r2SCAN predicts that cubic Ni2PtSn (Fm-3m) has a Re(ε) at 633 nm of -6.0 and an ε″(633 nm) of 16. r2SCAN gives tetragonal BaMg2PdAl (P4/mmm) a D(EF) of 0.26 per eV per atom. r2SCAN+U predicts that Mn2FeF6 (P42/mnm) has an average volume of manganese atoms by Bader partitioning of 10.1 Å^3, an average volume of iron atoms by Bader partitioning of 9.9 Å^3 and an average volume of fluorine atoms by Bader partitioning of 14.3 Å^3. r2SCAN predicts that tetragonal Ti2Ta5Nb (I4/mmm) has a mean atomic volume of 17.8 Å^3/atom. PBEsol predicts that tetragonal Zn2VS4 (I-4) has a mean atomic volume of 20.2 Å^3/atom. r2SCAN predicts that cubic Zr6Ir7Al16 (Fm-3m) has a theoretical Eg^SOC of 0.00 eV. r2SCAN+rVV10 gives tetragonal EuOI (P4/nmm) a Bader partial charge averaged over Eu sites of 1.95 e, a Bader partial charge averaged over O sites of -1.30 e and a Bader partial charge averaged over I sites of -0.65 e. rVV10 predicts that a 2D form of tetragonal V2Se (P4/nmm) (N = 3 layers) has a cleaving energy of 0.57 J m⁻². OFR2 predicts that orthorhombic NbRu3RhAl3 (Amm2) has a formation energy of -0.75 eV/atom. LDA predicts that SnGeO3 (R3) has a mean atomic volume of 14.4 Å^3/atom. r2SCAN+rVV10+SOC predicts that rhombohedral Ag2YInI6 (R3) has a formation energy of -1.04 eV/atom. r2SCAN+rVV10 predicts that triclinic C18H14N2O4 (P-1) has a splitting of the top two valence bands of 0.01 eV. r2SCAN gives orthorhombic CeMnAl2 (Cmcm) a Ce 5d electron count per atom (filled states) of 2.7, a mean energy of the filled cerium 5d states measured from the Fermi level of -2.83 eV, a Ce 4f electron count per atom (filled states) of 1.2, a mean energy of the filled cerium 4f states measured from the Fermi level of -1.24 eV, a Mn 3d electron count per atom (filled states) of 6.0 and a mean energy of the filled manganese 3d states measured from the Fermi level of -1.96 eV. r2SCAN+U shifted to the HSE06 gap gives monoclinic CuMn(SeO4)2 (C2/m) a n∞ of 1.85, an optical permittivity ε_opt of 3.43, a RI at 589 nm of 1.90, a zero-frequency electronic birefringence Δn(0) of 0.056, a 589 nm birefringence of 0.079 and an Abbe no. of 23. r2SCAN+rVV10 and r2SCAN gives orthorhombic Ag3NbSe2S2 (Cmm2) a centre wavenumber of the strongest Raman band of 249 1/cm, a percentage of the total Raman spectral area in the strongest line of 18, a scattering efficiency of the most intense Raman band of 610 ×10⁻⁹ per cm per sr, a Raman scattering efficiency integrated over the whole spectrum of 3300 ×10⁻⁹ per cm per sr and an average high-frequency dielectric constant ε∞ of 5.19. r2SCAN with HSE06 band edges predicts that Sb on Bi's site in Bi2CuSbO6 (P21/c) has a photoluminescence linewidth at 300 K for recombination of a conduction-band electron with the defect in charge state +1 of 0.40 eV. r2SCAN predicts that Fe4Ir2InSi (P-4m2) has an interband ε2 at 0.5 eV of 67, an interband ε2 at 0.75 eV of 41, an interband ε2 at 1 eV of 25, an interband ε2 at 1.25 eV of 23, an interband ε2 at 1.5 eV of 23 and an interband ε2 at 2 eV of 23. r2SCAN+rVV10 with HSE06 band edges gives a vacancy on the Mg sublattice (V_Mg) in orthorhombic Sr2MgBiSb (Cmc21) (remark: further charges may be stable) a zero-phonon line for electron capture in charge state -1 of 1.02 eV. r2SCAN predicts that orthorhombic Mg7Pd2In2 (Immm) has a Pd-site Vzz of -1.40 ×10²¹ V/m², an EFG asymmetry parameter η at the Pd site of 0.43, a Pd quadrupolar coupling constant CQ (absolute value) of 22.3 MHz, a highest-frequency Pd NQR line of 6.47 MHz, an In-site Vzz of -4.76 ×10²¹ V/m² and an EFG asymmetry parameter η at the In site of 0.42. MACE-MPA-0 (machine-learned potential) predicts that tetragonal Ti3Pd5 (P4/mmm) (biaxially strained by -1.5% in the (001) plane) has a mean atomic volume of 15.6 Å^3/atom. r2SCAN predicts that tetragonal VFe2 (I4/mmm) has a D(EF) of 0.41 per eV per atom. HSE06 predicts that triclinic PbYBiZrO6 (P1) has a theoretical bandgap of 3.05 eV. r2SCAN+U predicts that 4H-SrMnO3 (P63/mmc) has a magnetic moment per atom of 0.00 μB/atom. r2SCAN+rVV10 gives Ag3InGa2Se6 (I-4) an elastic modulus c16 of 0.7 GPa.